Mn3Se4 (manganese selenide) (P6_3/m) | PET-OMat-S (machine-learned potential) | unit cell volume 313.5 Å³ | number of atoms in the cell 14
boron subarsenide (Pmna) | DFT (r2SCAN) | unit cell volume 266.8 Å³ | number of atoms in the cell 28